First-principles data

Within HSE06 with spin–orbit coupling, conduction-band electrons in Zn₂Sn₂AsP₃ in C2, No. 5 is found to have a Seebeck coefficient at 600 K (doping 1e+18 per cm³) of -315 μV/K, a Seebeck coefficient at 600 K (doping 1e+19 per cm³) of -171 μV/K and a Seebeck coefficient at 600 K (doping 1e+20 per cm³) of -154 μV/K.

Within r2SCAN with spin–orbit coupling, conduction-band electrons in GaAlN₂ in Pmc2₁, No. 26 is found to have a Seebeck coefficient at 600 K (doping 1e+18 per cm³) of -410 μV/K, a Seebeck coefficient at 600 K (doping 1e+19 per cm³) of -219 μV/K and a Seebeck coefficient at 600 K (doping 1e+20 per cm³) of -74 μV/K.

Conduction-band electrons in cubic boron nitride was studied in r2SCAN with spin–orbit coupling, where its Seebeck coefficient at 600 K (doping 1e+18 per cm³) equals -566 μV/K, its Seebeck coefficient at 600 K (doping 1e+19 per cm³) equals -369 μV/K, its Seebeck coefficient at 600 K (doping 1e+20 per cm³) equals -182 μV/K and its Seebeck coefficient at 600 K (doping 1e+21 per cm³) equals -53 μV/K.

Free holes in BaZnSbF in P4/nmm, No. 129 was studied in r2SCAN with spin–orbit coupling (remark: The undoped crystal's own electrons and holes change the coefficient by 10 μV/K or more up to 10²⁰ per cm³ at 300 K, up to 10²⁰ at 600 K and up to 10²¹ at 900 K, and the second set's often at heavier doping and lower temperature too. Those values, of which some even have their sign reversed, hang on the overlap, and on giving electrons and holes the same relaxation time. r2SCAN can close a real gap), where its Seebeck coefficient at 600 K (doping 1e+18 per cm³) equals 1 μV/K, its Seebeck coefficient at 600 K (doping 1e+19 per cm³) equals 3 μV/K, its Seebeck coefficient at 600 K (doping 1e+20 per cm³) equals 21 μV/K and its Seebeck coefficient at 600 K (doping 1e+21 per cm³) equals 45 μV/K.